Compound, Functional, Remark, Result
amorphous TaNiTi alloy (atomic ratio Ta:Ni:Ti = 71:18:11), DFT (r2SCAN), a learned potential made the glass; this method failed its lab check, total thermal conductivity (100 K) 2.03 W/(m K); total thermal conductivity (150 K) 2.87 W/(m K); total thermal conductivity (200 K) 3.69 W/(m K); total thermal conductivity (250 K) 4.51 W/(m K); total thermal conductivity (400 K) 7.00 W/(m K); total thermal conductivity (500 K) 8.68 W/(m K)
amorphous ZrCuNiTa alloy (atomic ratio Zr:Cu:Ni:Ta = 53:20:16:11), DFT (r2SCAN), a learned potential made the glass; this method failed its lab check, total thermal conductivity (100 K) 2.02 W/(m K); total thermal conductivity (150 K) 2.86 W/(m K); total thermal conductivity (200 K) 3.66 W/(m K); total thermal conductivity (250 K) 4.45 W/(m K); total thermal conductivity (400 K) 6.80 W/(m K); total thermal conductivity (500 K) 8.37 W/(m K)
amorphous MgZnAu alloy (atomic ratio Mg:Zn:Au = 70:27:3), DFT (r2SCAN), a learned potential made the glass; this method failed its lab check, total thermal conductivity (600 K) 30.3 W/(m K)
amorphous MoCuAl alloy (atomic ratio Mo:Cu:Al = 42:36:22), DFT (r2SCAN), a learned potential made the glass; the alloy has partly unmixed; this method failed its lab check, total thermal conductivity (600 K) 10.1 W/(m K)
amorphous W59Cu29Al12, DFT (r2SCAN), a learned potential made the glass; some cells are partly ordered; this method failed its lab check, total thermal conductivity (600 K) 9.30 W/(m K)
amorphous Ta₄P alloy, DFT (r2SCAN), a learned potential made the glass; this method failed its lab check, total thermal conductivity (100 K) 1.68 W/(m K); total thermal conductivity (150 K) 2.37 W/(m K); total thermal conductivity (200 K) 3.04 W/(m K); total thermal conductivity (250 K) 3.71 W/(m K); total thermal conductivity (400 K) 5.79 W/(m K); total thermal conductivity (500 K) 7.22 W/(m K)
amorphous CuZr alloy (atomic ratio Cu:Zr = 58:42), DFT (r2SCAN), a learned potential made the glass; this method failed its lab check, total thermal conductivity (100 K) 1.89 W/(m K); total thermal conductivity (150 K) 2.65 W/(m K); total thermal conductivity (200 K) 3.37 W/(m K); total thermal conductivity (250 K) 4.08 W/(m K); total thermal conductivity (400 K) 6.25 W/(m K); total thermal conductivity (500 K) 7.75 W/(m K)
amorphous MoNiNb alloy (atomic ratio Mo:Ni:Nb = 56:32:12), DFT (r2SCAN), a learned potential made the glass; this method failed its lab check, total thermal conductivity (100 K) 2.74 W/(m K); total thermal conductivity (150 K) 3.92 W/(m K); total thermal conductivity (200 K) 5.03 W/(m K); total thermal conductivity (250 K) 6.13 W/(m K); total thermal conductivity (400 K) 9.44 W/(m K); total thermal conductivity (500 K) 11.7 W/(m K)